Calculated properties

formula & symmetry & functional & result \\
\hline
Th2PPo & R-3m & PBEsol & unit cell volume (hexagonal axes) 339.6 Å³; number of atoms in the cell 12 \\
rhombohedral ordered In$_{0.5}$Ga$_{0.5}$N & R$\bar{3}$m, No. 166 & r²SCAN+D3(BJ) & unit cell volume (hexagonal axes) 130.4 Å³; number of atoms in the cell 12 \\
orthorhombic As2 Ni1 Ti1 & Pnma, No. 62 & r²SCAN & unit cell volume 241.0 Å³; number of atoms in the cell 16 \\
rhombohedral neodymium cobaltite & R$\bar{3}$c, No. 167 & r²SCAN & unit cell volume (hexagonal axes, Z = 6) 320.7 Å³; volume per atom 10.69 Å³ \\
monoclinic La2 O4 & C2/m, No. 12 & r²SCAN & unit cell volume (Z = 2) 182.2 Å³; volume per atom 15.18 Å³ \\
orthorhombic N3 P1 Sr2 & Cmce, No. 64 & r²SCAN & unit cell volume 693.1 Å³; number of formula units Z 8 \\
tetragonal Cd3 Mg1 S4 & P$\bar{4}$m2, No. 115 & PBE & unit cell volume 202.7 Å³; number of formula units Z 1 \\
orthorhombic Ga9 Lu3 Pd2 & Immm, No. 71 & r²SCAN & unit cell volume 485.8 Å³; number of formula units Z 2 \\
SrNiSn2Ge & I4mm & HISS & unit cell volume (Z = 2) 221.5 Å³ \\
tetragonal Cs4 Np1 O5 & I4/m, No. 87 & r²SCAN+rVV10 & unit cell volume 489.6 Å³; number of atoms in the cell 20 \\
Ba2Ga3Al4Si & P-4m2 & r²SCAN & unit cell volume (10 atoms) 224.8 Å³ \\
Al2Sn2O5 & P-1 & r²SCAN+rVV10 & unit cell volume (18 atoms) 246.2 Å³ \\